Formula; Space group; experiment; Method; ρ [g/cm^3]; Signed distance to the hull of all other phases (positive above) [meV per atom]; Crystal binding energy relative to isolated atoms [eV/atom]
RbInSn2Se6; #193; RbInSn2Se6 (trigonal): density = 4.832 g/cm³ (single crystal, calculated from X-ray cell); r2SCAN+rVV10; 4.67; 10; 3.36